DFT results

Within r²SCAN, orthorhombic ZrSc2MgO6 in Ibca is found to have a unit cell volume of 951.2 Å³ and a number of atoms in the cell of 80.
Within LDA, monoclinic Y2Si2Se7 in C2/m is found to have a unit cell volume of 576.9 Å³ and a number of atoms in the cell of 22.